Simulation summary

Calculations on trigonal ordered Mo0.5W0.5C (#164) with LDA yield a density of states within about 0.2 eV of the Fermi energy of 0.326 states/eV per atom.
With r2SCAN, we obtain for monoclinic FeCr2Se4 (#12) a hole effective mass in the lightest direction of 1.15 mₑ, a largest principal effective mass of holes of 2.00 mₑ, a density of states effective mass of holes mdh of 3.59 mₑ, an energy separation between the highest and second-highest valence bands at the VBM k-point of 0.31 eV, a minimum splitting between the top two valence bands near the VBM of 0.03 eV and an energy separation between the VBM and the opposite-spin valence band edge of 0.00 eV.
Calculations on Na3ZrCl6F (P63mc) with r2SCAN yield a volumetric mass density of 2.58 g cm⁻³ and a cohesive energy per atom of 3.85 eV atom⁻¹.
Calculations on tetragonal ZrNi4P2 (#136) with r2SCAN+rVV10 yield a formation energy per atom of -0.86 eV atom⁻¹.
Calculations on CuB3As2S2 (Pmn21) with r2SCAN yield a volumetric mass density of 4.59 g cm⁻³ and a cohesive energy per atom of 4.30 eV atom⁻¹.
With HSE06, we obtain for cubic Sr2CrMoO6 (#225) a largest site-resolved magnetic moment of 2.35 μB, a Js of 0.00 T and an energy change from FM to the most stable non-FM ordering of -35 meV per magnetic atom.
With PBEsol, we obtain for orthorhombic YSc2InN4 (#65) (remark: doubtful) an average high-frequency dielectric constant of 10.35 and a n_avg (long-wavelength limit, mean over directions) of 3.218.
With r2SCAN, we obtain for CaHPO4 (Cc) a volumetric mass density of 2.98 g cm⁻³, an energy above the lowest-energy combination of other phases of 22 meV/atom and a cohesive energy per atom of 5.31 eV atom⁻¹. As measured, CaHPO4 (P-1) has a density of 2.89 g/cm³.
Calculations on cubic NbMo (#221) (1/1 superlattice) with PBEsol yield a density of states within about 0.4 eV of the Fermi energy of 0.645 states/eV per atom, a Hill shear modulus of 85.68 GPa, a Young's modulus (Voigt–Reuss–Hill average) of 228.9 GPa, a Drude plasma energy ħω_p averaged over directions of 8.547 eV, a direction-averaged ρλ of 6.155 10⁻¹⁶ Ω m² and a polycrystalline Poisson's ratio ν (Hill average) of 0.336.
With PBEsol, we obtain for hexagonal LaAlO3 (#187) a minimum optical phonon frequency ω_min at the Γ point (imaginary modes negative) of 119.9 cm-1.
With r2SCAN, we obtain for trigonal Ni3Bi2As2 (#164) a volumetric mass density of 9.33 g cm⁻³, a cohesive energy per atom of 3.63 eV atom⁻¹ and a N(EF) of 0.44 per eV per atom.
With r2SCAN, we obtain for rhombohedral Li6SrCa2O6 (#148) an average LO phonon energy of 72 meV.
Calculations on rhombohedral ordered Cd0.5Hg0.5S (#160) with PET-OMAD-S (machine-learned potential) (remark: without LO-TO splitting) yield a highest-frequency Γ mode without LO–TO splitting of 290 cm-1.
With PBE0, we obtain for zinc-blende GaAs a theoretical band-gap energy of 2.06 eV. When it is measured, the band gap is 1.42 eV (cubic, direct).
Calculations on a nanosheet of rhombohedral ordered In0.5Ga0.5Se (#160) (2-layer-thick film) with PBE0@PBE (remark: doubtful) yield a conduction band minimum below the vacuum level of 3.83 eV.
With r2SCAN, we obtain for Pd2CuIn (P3m1) a minimum optical phonon frequency ω_min at the Γ point (imaginary modes negative) of 66.44 cm-1.